Compound  Symmetry  Functional  Result
Na₂NiCl₄  Cmmm  r2SCAN+U  unit cell volume 325.9 Å³; number of atoms in the cell 14; volume per atom 23.28 Å³
LiPd2Cu  R-3m  r2SCAN  volume of the unit cell (hexagonal axes, Z = 3) 163.0 Å³
NaAlCr₂O₈  C2/m  SevenNet-l3i5 (machine-learned potential)  cell volume V (24 atoms) 327.3 Å³
HgSn₄  P6/mmm  r2SCAN  volume of the conventional unit cell 136.7 Å³; number of atoms in the cell 5
cubic SrNbO₃  -  PET-OMat-S (machine-learned potential)  unit cell volume (5 atoms) 68.38 Å³; volume per atom 13.68 Å³
Li₂CuNbO₄  P6̄m2  MACE-MPA-0 (machine-learned potential)  unit cell volume (8 atoms) 94.01 Å³
ordered Mg₄Ag₃Al₀.₅In₀.₅  I4/mmm  PBEsol  cell volume V (32 atoms) 591.7 Å³
W₂MoO₉  P4/mmm  PBE  cell volume V (12 atoms) 168.5 Å³
K₃SbS₄  I4̄3m  r2SCAN  unit cell volume (Z = 2) 465.1 Å³; volume per atom 29.07 Å³
Lu₂InSi₂  Immm  PBEsol  cell volume (Z = 2) 199.3 Å³
spinel MgAl₂S₄  -  PBE  unit cell volume (Z = 8) 1089 Å³
SrBi2O6  P-31m  r2SCAN  unit-cell volume 144.4 Å³; number of formula units Z 1; volume per atom 16.04 Å³
Pt₃S₄  Pm3̄n  SevenNet-l3i5 (machine-learned potential)  unit-cell volume 286.8 Å³; number of atoms in the cell 14
wurtzite InN  P6₃mc  PBEsol  unit cell volume 61.99 Å³; number of formula units Z 2; volume per atom 15.50 Å³
ordered CdS₀.₂Se₀.₈  I4̄m2  PBEsol  volume of the conventional unit cell 548.2 Å³; number of atoms in the cell 20; volume per atom 27.41 Å³
C15 YIr₂  Fd3̄m  PET-OMat-S (machine-learned potential)  cell volume (Z = 8) 435.4 Å³; volume per atom 18.14 Å³